Computed values

GGA-PBEsol predicts that Sc3TiRu4 (Im-3m) has a formation energy of -0.54 eV per atom.

PET-OMAD-S (machine-learned potential) predicts that Co2ZrSi2 (I4/mmm) (at 5 GPa) has a bulk modulus of 206 GPa.